[r2SCAN] NiP (Pbca, orthorhombic): net magnetic moment per f.u. = 0.00 μB
[r2SCAN] ScNiSi (P4/nmm, tetragonal) (remark: the magnetic order is undecided): net magnetic moment per f.u. = 0.67 μB
[r2SCAN] TmTaGe (P4/nmm, tetragonal) (remark: 4f moments left out): net magnetic moment per f.u. = 0.6 μB
[r2SCAN] Pu₂Ir₃Si (R-3m, rhombohedral): net magnetic moment per f.u. = 0.00 μB
[r²SCAN+rVV10] BaMgSe₂ (Pnma, orthorhombic): net magnetic moment per f.u. = 0.00 μB
[r2SCAN] CuSO₄·H₂O (P-1, triclinic): net magnetic moment per f.u. = 0.00 μB
[r2SCAN] KMnCrSe₂ (P3m1, trigonal): net magnetic moment per f.u. = 0.00 μB
[HSE06] Bi2CrAlO6 (R3) (remark: other calculations of this phase find no net moment): net magnetic moment per f.u. = 3.0 μB